Calculated properties

Ca$_2$CuGaC$_6$ (P$\bar{6}$m2, No. 187)
functional: r²SCAN
unit cell volume (Z = 1): 136.7 Å³

TaTiWMo (P4mm, No. 99)
functional: r²SCAN
cell volume V: 65.18 Å³
number of formula units Z: 1

copper(II) sulfide (CuS) (P6$_3$/mmc, No. 194)
functional: PBEsol
unit-cell volume: 56.78 Å³
number of atoms in the cell: 4
volume per atom: 14.19 Å³

MgSc2S4 (Fd-3m)
functional: PBE
volume of the conventional unit cell: 1225 Å³
number of formula units Z: 8

iodine pentoxide (I$_2$O$_5$) (P2$_1$/c, No. 14)
functional: r²SCAN
volume of the conventional unit cell (28 atoms): 439.9 Å³

Zr2PtNi3Si4 (P-4m2)
functional: vdW-DF2
unit-cell volume: 153.3 Å³
number of formula units Z: 1

Zr$_4$Ni$_3$Cu (Pmm2, No. 25)
functional: r²SCAN
conventional cell volume: 134.4 Å³
number of atoms in the cell: 8
volume per atom: 16.80 Å³

TbCo6Al6 (Immm)
functional: PBE
conventional cell volume: 353.9 Å³
number of formula units Z: 2

Ba$_3$Ca (P$\bar{6}$m2, No. 187)
functional: HISS
unit cell volume: 250.4 Å³
number of atoms in the cell: 4

CsPbCo$_2$Cl$_8$ (R$\bar{3}$, No. 148)
functional: r2SCAN+U+rVV10
unit cell volume (hexagonal axes): 995.0 Å³
number of atoms in the cell: 36

NaCaB5O6(OH)6·5H2O (P-1)
functional: r2SCAN0
unit cell volume: 664.8 Å³
number of atoms in the cell: 80
volume per atom: 8.310 Å³

Mg$_2$Si$_2$PSb$_3$ (C2, No. 5)
functional: LDA
unit cell volume (16 atoms): 427.8 Å³

TiAl$_6$ (C2/m, No. 12)
functional: BEEF-vdW
unit cell volume: 230.0 Å³
number of atoms in the cell: 14

CsZnAlP$_2$ (C2/m, No. 12)
functional: r²SCAN
unit cell volume (Z = 4): 517.7 Å³

Sc2MgO4 (R3m)
functional: PBEsol
conventional cell volume (hexagonal axes): 252.9 Å³
number of atoms in the cell: 21
volume per atom: 12.04 Å³

β′-AgZn
functional: PBE
unit-cell volume (2 atoms): 32.27 Å³

cobalt distannide (CoSn$_2$) (C2/m, No. 12)
functional: r²SCAN
unit cell volume (Z = 4): 244.8 Å³

RbInGa2 (Imm2)
functional: r²SCAN
volume of the conventional unit cell (24 atoms): 675.6 Å³
volume per atom: 28.15 Å³

Ta$_2$VB$_3$O$_{12}$ (I4$_1$/amd, No. 141)
functional: r²SCAN
cell volume V (72 atoms): 618.5 Å³

Fe$_2$Co$_3$NiCuTe (R$\bar{3}$m, No. 166)
functional: r²SCAN
cell volume V (hexagonal axes): 674.4 Å³
number of formula units Z: 6

Sr$_2$BiSbO$_6$ (R$\bar{3}$, No. 148)
functional: r²SCAN
volume of the unit cell (hexagonal axes, Z = 3): 445.1 Å³
volume per atom: 14.84 Å³

AuCu (P$\bar{6}$m2, No. 187)
functional: r²SCAN
volume of the unit cell: 29.74 Å³
number of formula units Z: 1

MnFe$_2$Pt$_3$ (P4/mmm, No. 123)
functional: PET-OMat-S (machine-learned potential)
cell volume V (Z = 1): 85.74 Å³
volume per atom: 14.29 Å³

titanium(III) oxyfluoride (TiOF) (P4/mmm, No. 123)
functional: LDA
cell volume (Z = 1): 30.72 Å³
volume per atom: 10.24 Å³

Ni(NO$_3$)$_3$ (Ima2, No. 46)
functional: r2SCAN+U
conventional cell volume (Z = 4): 823.2 Å³

Pd$_6$HfGe$_4$ (P$\bar{6}$m2, No. 187)
functional: HISS
unit-cell volume: 172.0 Å³
number of formula units Z: 1

SrRhSi (P4/nmm, No. 129)
functional: optPBE-vdW
cell volume V: 146.5 Å³
number of atoms in the cell: 6
volume per atom: 24.42 Å³

SnPbGe$_3$Si$_3$ (Pm, No. 6)
functional: optB88-vdW
cell volume: 208.6 Å³
number of atoms in the cell: 8

Ag$_8$In$_3$ (C2/m, No. 12)
functional: r²SCAN
unit cell volume: 406.6 Å³
number of formula units Z: 2

Sc2B (P-3m1)
functional: HSE06+D3(BJ)
unit cell volume: 60.49 Å³
number of atoms in the cell: 3

TaMo (Pm-3m)
functional: vdW-DF-cx
volume of the conventional unit cell: 32.81 Å³
number of atoms in the cell: 2

HfGe$_2$SiO$_8$ (P2/m, No. 10)
functional: MACE-MPA-0 (machine-learned potential)
conventional cell volume (Z = 1): 119.6 Å³